Calculated properties

MgZrHg₂ (P4/mmm, no. 123) was studied in DFT-r2SCAN, where its volume equals 20.6 Å³ per atom.

Kr (Im-3m, no. 229) was studied in r²SCAN+D4, where its volume equals 46.9 Å³ per atom.

Sr2LuNbO6 (C2/m) was studied in SCAN+rVV10, where its computed smallest direct gap equals 3.683 eV.

Within the RPA on formation and cohesion (on r²SCAN's orbitals), Ba₂OTe (P4/nmm, no. 129) is found to have an atomisation energy per atom within the random phase approximation (RPA) of 4.55 eV per atom and a compound formation energy from RPA total energies of -2.49 eV per atom.

Hole transport in SrYO(BO₃) (Pnma, no. 62) was studied in r²SCAN + SOC, where its maximum PF/τ at room temperature equals 12 ×10¹⁰ W/(m K² s) and its maximum PF/τ at 600 K equals 17 ×10¹⁰ W/(m K² s).

CoRhPt (I4mm, no. 107) was studied in DFT-r2SCAN (remark: metallic, and in good metals electrons carry most of the heat), where its K/G equals 2.16, its longitudinal sound velocity vL equals 5.15 km s⁻¹, its transverse acoustic velocity equals 2.76 km s⁻¹, its average sound speed v_avg equals 3.08 km s⁻¹, its TD equals 384 K and its lower limit of lattice thermal conductivity equals 1.0 W/(m·K).

Within r²SCAN+rVV10 with HSE06 band edges, Cmc2₁ SrBi₂Ta₂O₉(100) on top of I-4 ZnAl₂Se₄(100) is found to have a barrier height for holes going from SrBi₂Ta₂O₉ to ZnAl₂Se₄ of -2.18 eV and a barrier height for electrons going from ZnAl₂Se₄ to SrBi₂Ta₂O₉ of -1.68 eV.

A N-for-S substitution in Ge₂SeS (P2₁/m, no. 11) (under the most favorable growth conditions for the defect) was studied in r²SCAN+rVV10 with HSE06 band edges (remark: further charges may be stable), where its defect formation energy E^f for a mid-gap Fermi level equals 1.80 eV.

Within r²SCAN+U, CuCrSbO₆ (P4₂nm, no. 102) is found to have a net magnetization of 0.00 μ_B/atom.

an Ir₉Te₂(0001) slab (P-31m, no. 162) was studied in DFT-r2SCAN, where its WF equals 4.33 eV.

Within DFT-r2SCAN, Hf₄PdGa₃ (Pmm2, no. 25) is found to have a Hf-5d N(EF) per eV per Hf atom of 0.87, a Pd-4d N(EF) per eV per Pd atom of 0.25, a Ga-4s N(EF) per eV per Ga atom of 0.011 and a Ga-4p N(EF) per eV per Ga atom of 0.20.

N-type carriers in Ruddlesden–Popper Ba₃Sn₂O₇ was studied in r²SCAN + SOC, where its maximum PF/τ at room temperature equals 2.7 ×10¹⁰ W/(m K² s), its maximum PF/τ at 600 K equals 7.6 ×10¹⁰ W/(m K² s) and its maximum PF/τ at 900 K equals 13 ×10¹⁰ W/(m K² s).

Within DFT-r2SCAN, RhPt₅ (C2/m, no. 12) is found to have a distance between nearest platinum atoms of 2.75 Å and a first-neighbor distance r(Rh–Pt) of 2.75 Å.

the interface of Al(001) on Si(001) was studied in DFT-r2SCAN (remark: an idealized interface; this method failed its lab check), where its electron Schottky barrier height equals 0.63 eV and its barrier height for hole injection from the contact equals 0.15 eV.

Sc₂Ni₂Zn₃ (C2/m, no. 12) was studied in DFT-r2SCAN, where its density of states at the Fermi level equals 0.51 per eV per atom.

Within DFT-r2SCAN, BaCu₃ (P6₃/mmc, no. 194) is found to have a distance between nearest copper atoms of 2.47 Å and a first-neighbor distance r(Ba–Cu) of 3.07 Å.

Within DFT-r2SCAN, CaMgPtIn (Cmc2₁, no. 36) is found to have a CIE 1976 lightness of 76, an a* value of 9, a color parameter b* of 2 and a C* of 9.

Within DFT-r2SCAN, Ba3In2Sn2 (Immm) is found to have a formation enthalpy of -0.75 eV per atom.

Within DFT-r2SCAN, Ni₁₄RhGa (Amm2, no. 38) is found to have a rhodium electric field gradient (Vzz) of 2.17 ×10²¹ V/m², a ηQ(Rh) of 0.57, a gallium electric field gradient (Vzz) of -3.60 ×10²¹ V/m², a ηQ(Ga) of 0.16, a Ga quadrupolar coupling constant CQ (absolute value) of 14.9 MHz and a highest Ga NQR frequency of 7.48 MHz.

One ruthenium and one tin atom with their lattice sites swapped in CaRu₄Sn₆ (I-42m, no. 121) (charge: 0) was studied in DFT-r2SCAN, where its antisite pair formation energy (nearby sites) equals 2.12 eV.

Within DFT-r2SCAN, an A15 Ti₃Pt(100) slab (top layer Ti₂Pt, then Ti) is found to have a WF of 4.27 eV.

Within DFT-r2SCAN, Ta₂NbWRu₂ (Cmmm, no. 65) (+1.5% uniaxial deformation along [001]) is found to have a volume of 16.2 Å³ per atom.

Within r²SCAN + SOC, n-type carriers in HfZrO₄ (I4₁md, no. 109) is found to have a maximum PF/τ at room temperature of 46 ×10¹⁰ W/(m K² s), a maximum PF/τ at 600 K of 88 ×10¹⁰ W/(m K² s) and a maximum PF/τ at 900 K of 110 ×10¹⁰ W/(m K² s).

C₆H₁₈N₈O₆S₂ (P-1, no. 2) was studied in MACE-MPA-0+D3(BJ) (machine-learned potential), where its formation enthalpy equals -0.69 eV per atom.